Calculated properties

[r²SCAN] BaZnS₂ [Pnma], partner: Ag(001), face: (0 0 1): work of adhesion Wad on Ag(001) (r2SCAN) = 0.54 J/m2, r2SCAN wetting ratio with Ag(001) = 0.27, r2SCAN interface energy with Ag(001) = 1.05 J/m2